Simulation summary

Crystal & Symmetry & Functional & Remark & Result & experimental value \\
\hline
C16H14N2O & P21/m & r2SCAN+rVV10 & - & energy above hull 185 meV/atom; cohesive energy 5.17 eV/atom; density 1.35 g/cm³ & - \\
FeTlLiBr$_4$ & I-4 & r2SCAN+U+rVV10 & - & energy above hull 76 meV/atom; density 4.54 g/cm³; formation energy with spin-orbit coupling -1.040 eV/atom & - \\
Tb$_2$NdK$_3$Te$_6$ & C2/m & r2SCAN+rVV10 & 4f levels left out & energy above hull 1 meV/atom; density 5.22 g/cm³; formation energy with spin-orbit coupling -1.651 eV/atom & - \\
Na2PO3F & P212121 & r²SCAN & - & energy above hull 15 meV/atom; cohesive energy 4.68 eV/atom; density 2.72 g/cm³ & - \\
Mg30CrVO32 & P4/mmm & r2SCAN+U & - & energy above hull 22 meV/atom; density 3.72 g/cm³ & - \\
SmNaTe$_2$ & R-3m & r2SCAN+rVV10 & 4f levels left out & energy above hull 0.0 meV/atom; density 5.54 g/cm³; formation energy with spin-orbit coupling -1.566 eV/atom & - \\
Bi$_3$Mg$_4$K & P4/mmm & r2SCAN+rVV10 & - & energy above hull 0.0 meV/atom; cohesive energy 2.42 eV/atom; density 5.04 g/cm³; formation energy with spin-orbit coupling -0.419 eV/atom & - \\
Rb2CeAg2Te4 & C2/m & r2SCAN+rVV10 & - & energy above hull 0.0 meV/atom; cohesive energy 3.52 eV/atom; density 5.76 g/cm³; formation energy with spin-orbit coupling -1.030 eV/atom & - \\
ScY$_3$S$_6$ & R-3 & r²SCAN & - & energy above hull 19 meV/atom; cohesive energy 5.75 eV/atom; density 3.41 g/cm³ & - \\
GaO$_3$H$_3$ & R-3 & r²SCAN & - & energy above hull 0.0 meV/atom; cohesive energy 4.06 eV/atom; density 3.88 g/cm³ & GaO3H3 (söhngeite): density = 3.84 g/cm³ \\
AlH5C6OCl2 & P-1 & r2SCAN+rVV10 & - & energy above hull 161 meV/atom; cohesive energy 5.04 eV/atom; density 1.68 g/cm³ & - \\
LuI$_3$ (lutetium iodide) & R-3 & r2SCAN+rVV10 & - & energy above hull 0.0 meV/atom; cohesive energy 3.78 eV/atom; density 5.70 g/cm³; formation energy with spin-orbit coupling -1.519 eV/atom & density = 5.68 g/cm³, formation enthalpy = -133.2 kcal/mol (298 K) \\
IrSrLiH$_6$ & F-43m & r²SCAN & - & energy above hull 0.0 meV/atom; cohesive energy 3.35 eV/atom; density 4.97 g/cm³; formation energy with spin-orbit coupling -0.628 eV/atom & - \\
LiTiBr4 & P2/m & r2SCAN+U+rVV10 & - & energy above hull 0.0 meV/atom; density 4.04 g/cm³ & - \\
Al$_4$GeS$_7$ & Pmn2$_1$ & r²SCAN & - & energy above hull 56 meV/atom; cohesive energy 4.27 eV/atom; density 2.34 g/cm³ & - \\
alpha-cesium antimony chloride & P-3m1 & r2SCAN+rVV10 & - & energy above hull 0.0 meV/atom; cohesive energy 3.13 eV/atom; density 3.55 g/cm³; formation energy with spin-orbit coupling -1.711 eV/atom & - \\
Na3Ag3NiF8 & R-3m & r2SCAN+U & - & energy above hull 19 meV/atom; density 4.79 g/cm³ & - \\
CoBa$_2$B$_6$O$_{12}$ & R-3 & r2SCAN+U & - & energy above hull 6 meV/atom; density 4.07 g/cm³ & - \\
CeCaLiCl$_6$ & P-31c & r2SCAN+U & - & energy above hull 44 meV/atom; density 2.77 g/cm³ & - \\
V$_2$MnO$_4$ & P1 & r2SCAN+U & - & energy above hull 33 meV/atom; density 4.71 g/cm³ & V2MnO4 (cubic spinel, Fd-3m): density = 4.76 g/cm³ (pycnometry) \\
SnK$_2$AsH & P2$_1$/m & r2SCAN+rVV10 & - & energy above hull 0.0 meV/atom; cohesive energy 2.58 eV/atom; density 3.22 g/cm³; formation energy with spin-orbit coupling -0.436 eV/atom & - \\
C10H15NO2S & P21 & r2SCAN+rVV10 & - & energy above hull 166 meV/atom; cohesive energy 4.54 eV/atom; density 1.42 g/cm³ & - \\
ordered BaHf$_{0.5}$Zr$_{0.5}$O$_3$ & Fm-3m & r²SCAN & - & energy above hull 0.0 meV/atom; cohesive energy 6.94 eV/atom; density 7.22 g/cm³; formation energy with spin-orbit coupling -3.624 eV/atom & - \\
Na2CeMnCl8 & P2/m & r2SCAN+U+rVV10 & - & energy above hull 37 meV/atom; density 2.81 g/cm³ & - \\
Sc$_2$Te$_2$S$_2$O$_{13}$ & P-1 & r²SCAN & - & energy above hull 0.0 meV/atom; cohesive energy 4.95 eV/atom; density 4.01 g/cm³; formation energy with spin-orbit coupling -2.024 eV/atom & - \\
α-Fe$_2$O$_5$P & - & r2SCAN+U & - & energy above hull 1 meV/atom; density 4.13 g/cm³ & density = 4.18 g/cm³ (single crystal, direct density measurement) \\
MnV4Se8 & F-43m & r²SCAN & - & energy above hull 0.0 meV/atom; cohesive energy 4.18 eV/atom; density 5.36 g/cm³ & - \\
GaKI$_4$ & P2$_1$/c & r2SCAN+rVV10 & - & energy above hull 0.0 meV/atom; cohesive energy 2.61 eV/atom; density 4.08 g/cm³; formation energy with spin-orbit coupling -0.965 eV/atom & - \\
TiTl$_2$LiBr$_6$ & C2/m & r2SCAN+U+rVV10 & - & energy above hull 0.0 meV/atom; density 5.57 g/cm³; formation energy with spin-orbit coupling -1.265 eV/atom & - \\
ABW-type AlCsSiO$_4$ & - & r²SCAN & - & energy above hull 0.0 meV/atom; cohesive energy 5.94 eV/atom; density 3.65 g/cm³ & - \\
Rb$_2$AuHF$_6$ & I4/mmm & r²SCAN & - & energy above hull 43 meV/atom; cohesive energy 3.35 eV/atom; density 5.00 g/cm³; formation energy with spin-orbit coupling -2.105 eV/atom & - \\
Pb$_3$As$_2$Te$_6$ & R-3m & r2SCAN+rVV10 & - & energy above hull 54 meV/atom; cohesive energy 2.99 eV/atom; density 7.47 g/cm³; formation energy with spin-orbit coupling -0.171 eV/atom & - \\